Computed values

1. hexagonal ZrB$_2$(10$\bar{1}$1)/tetragonal Bi$_2$O$_2$Se(101) interface: r2SCAN+rVV10 shortest distance across 2.04 Å
2. I41/a SrWO4(001) on Cmc21 SrBi2Ta2O9(100): r2SCAN+rVV10 shortest distance across 2.37 Å
3. cubic AcH$_2$(110)/orthorhombic MgTe$_2$O$_5$(001) interface: r2SCAN+rVV10 shortest distance across 0.97 Å, interface dipole -1.63 eV
4. pyrite-type CuS$_2$(100)/monoclinic Ba$_2$ZnO$_3$(001) interface: r2SCAN+rVV10 shortest distance across 1.63 Å, interface dipole 2.78 eV
5. trigonal Sb$_2$Te(0001)/tetragonal FeGa$_3$(111) interface: r2SCAN+rVV10 shortest distance across 2.47 Å, interface dipole 0.60 eV
6. P63/mmc AuSn(10-10) on Fm-3m CrN(100): r2SCAN+rVV10 shortest distance across 2.26 Å, interface dipole 0.56 eV
7. Cmce P(010) on Im-3 IrSb3(110): r2SCAN+rVV10 shortest distance across 2.28 Å
8. C49 ZrSi$_2$(010)/trigonal MgO$_2$H$_2$(0001) interface: r2SCAN+rVV10 shortest distance across 2.36 Å
9. hexagonal Ti$_2$AlC(0001)/hexagonal Li$_3$As(0001) interface: r2SCAN+rVV10 shortest distance across 2.55 Å, interface dipole 2.69 eV
10. monoclinic TaSb$_2$(001)/orthorhombic AlInN$_2$(100) [wurtzite (11-20)] interface, lattice match 2: r2SCAN+rVV10 shortest distance across 1.88 Å, interface dipole 0.269 eV
11. 1T'-MoTe$_2$(001)/trigonal PtS$_2$(0001) interface: r2SCAN+rVV10 shortest distance across 3.54 Å, interface dipole -0.386 eV
12. tetragonal MnPd(001)/tetragonal YSi$_2$(001) interface: r2SCAN+rVV10 shortest distance across 2.48 Å